First-principles data

When BaNi2SiO6 in P21/m is calculated with r2SCAN+U, the volume of the unit cell (Z = 8) is 1055 Å³.
When Re2RuZn2P3 in Pnma is calculated with r2SCAN+rVV10, the volume of the unit cell is 435.5 Å³, the number of atoms in the cell is 32 and the volume per atom is 13.61 Å³.
We ran r²SCAN on BaPdTl3 in I4mm and found that its volume of the unit cell (10 atoms) is 290.5 Å³.
We ran r²SCAN on C54 NbSi2 and found that its volume of the unit cell (Z = 8) is 352.1 Å³.
When β-BaZrP2O8 is calculated with GGA-PBEsol, the volume of the unit cell (Z = 1) is 179.7 Å³.
We ran TPSS on Hf2MnAu in P4/mmm and found that its volume of the unit cell is 69.26 Å³ and its number of formula units Z is 1.
When Cs2AgCl in P4/mmm is calculated with HSE, the volume of the unit cell is 164.7 Å³, the number of atoms in the cell is 4 and the volume per atom is 41.17 Å³.
When RbPbF3 in Amm2 is calculated with r2SCAN+rVV10, the volume of the unit cell is 204.6 Å³ and the number of formula units Z is 2.
When TaNi2Al3 in P4/mmm is calculated with GGA-PBEsol, the volume of the unit cell is 79.29 Å³ and the number of atoms in the cell is 6.
We ran GGA-PBEsol on Mg3SSe2 in I-4m2 and found that its volume of the unit cell (12 atoms) is 298.6 Å³.
We ran r²SCAN on Pd3Be in Cmcm and found that its volume of the unit cell is 209.1 Å³ and its number of formula units Z is 4.
We ran LAK on AlB2-type CaSi2 and found that its volume of the unit cell is 60.54 Å³, its number of atoms in the cell is 3 and its volume per atom is 20.18 Å³.